Within r2SCAN, Mg₆AgSn₅ (space group Cmmm) is found to have a computed band gap with SOC of 0.00 eV. Within HSE06, a random alloy of B0.964Sb0.036N (space group P63/mmc) (remark: The cell didn't keep the structure that is given, since its atoms moved up to 1.2 Å from their sites, so its values are those of a distorted form) is found to have a computed band gap with SOC of 4.61 eV.